Computed values

CuCo₂IO₆ in R3, #146 / GGA-PBEsol / unit-cell volume (hexagonal axes): 314.6 Å³ / number of atoms in the cell: 30
Hf₃NbN in Pm3̄m, #221 / WC / cell volume V (5 atoms): 86.33 Å³ / volume per atom: 17.27 Å³
Sr₄BaS₅ in I4/mmm, #139 / MACE-MPA-0 (machine-learned potential) / unit cell volume: 583.5 Å³ / number of formula units Z: 2
chalcopyrite GaAlAs₂ / r²SCAN / unit-cell volume: 365.3 Å³ / number of formula units Z: 4 / volume per atom: 22.83 Å³
MgHg₂SSe₂ in P3m1, #156 / r²SCAN / unit cell volume (Z = 1): 131.2 Å³
Hf₂TiCS₂ in R3m, #160 / r²SCAN / volume of the conventional unit cell (hexagonal axes, Z = 3): 267.8 Å³
Ba₃Fe₂GeO₉ in P3̄m1, #164 / GGA-PBEsol / cell volume: 179.1 Å³ / number of formula units Z: 1
SrReN3 in C2/c / r²SCAN / cell volume (Z = 8): 675.6 Å³ / volume per atom: 16.89 Å³
CrFeCl₄ in Cm, #8 / rev-vdW-DF2 / volume of the unit cell: 252.3 Å³ / number of atoms in the cell: 12 / volume per atom: 21.03 Å³
Cu₂GeTe₃ (copper germanium telluride) in Imm2, #44 / GGA-PBEsol / unit cell volume: 314.1 Å³ / number of atoms in the cell: 12
Ga₆PAs₅ in Cm, #8 / GGA-PBE / unit cell volume: 557.1 Å³ / number of formula units Z: 2
Cr₃Co₄N₂ in P6₃/mmc, #194 / GGA-PBE / cell volume V: 176.4 Å³ / number of formula units Z: 2
MnNiO₂ in I4₁/amd, #141 / GGA-PBE / unit cell volume (16 atoms): 161.0 Å³
RbKCdTe in F4̄3m, #216 / optB88-vdW / unit cell volume (16 atoms): 603.2 Å³
RbKS in P4₂/mmc, #131 / GGA-PBEsol / unit cell volume (Z = 2): 213.1 Å³
Ga₄SbP₃ in P6₃mc, #186 / r2SCAN+rVV10 / volume of the conventional unit cell: 351.4 Å³ / number of formula units Z: 2